DFT results

Nd$_{3}$CuSnS$_{7}$ in P6$_{3}$ was studied in r²SCAN (remark: signs depend on the cell's orientation), where its second-harmonic coefficient (d33) equals -4.54 pm/V and its second-harmonic coefficient (d31) equals -1.97 pm/V.
CaMgAuIn in Cmc21 was studied in r²SCAN, where its nearest neighbours (Mg–Au) equals 2.77 Å, its nearest neighbours (Au–In) equals 2.81 Å and its nearest neighbours (Ca–Au) equals 3.00 Å.
Within r2SCAN+rVV10, TaTe$_{4}$ in P4/ncc is found to have a mean phonon frequency (Ta) of 133 cm-1 and a mean phonon frequency (Te) of 111 cm-1.
Within r2SCAN+rVV10, amorphous Si60C40 at 2.417 g/cm³ (remark: a learned potential made the glass) is found to have an electronic dielectric constant of 11.7 and a static dielectric constant of 17.5.